DFT results

BaWO4 (P3121) was studied in DFT-PBE, where its net moment per formula unit equals 0.00 μB. Within r2SCAN+rVV10, AcSb (Fm-3m) is found to have a net moment per formula unit of 0.00 μB.